First-principles data

MoPt2-type Pt2V by r2SCAN+D3 -> cell volume V 85.86 Å³, number of atoms in the cell 6
stephanite (Ag5SbS4) by r2SCANh -> cell volume V (40 atoms) 852.4 Å³
Eu2MoB2 (space group Pnma) by PBE+U -> volume of the unit cell (Z = 4) 448.4 Å³
Sn4Ga3In3CdHg3P14 (space group C2, No. 5) by r2SCAN+rVV10 -> volume of the unit cell 1344 Å³, number of formula units Z 2
AuSrP (space group P63/mmc, No. 194) by vdW-DF3-opt2 -> unit cell volume 137.4 Å³, number of atoms in the cell 6, volume per atom 22.89 Å³
Th2N2Te (space group P-3m1, No. 164) by r²SCAN -> unit cell volume (5 atoms) 110.1 Å³
Ir2LaBaGe2 (space group P4mm, No. 99) by GGA-PBEsol -> cell volume 137.2 Å³, number of formula units Z 1
SiGeSb2Se6 (space group R3, No. 146) by HSE06+D3 -> volume of the conventional unit cell (hexagonal axes) 810.7 Å³, number of formula units Z 3, volume per atom 27.02 Å³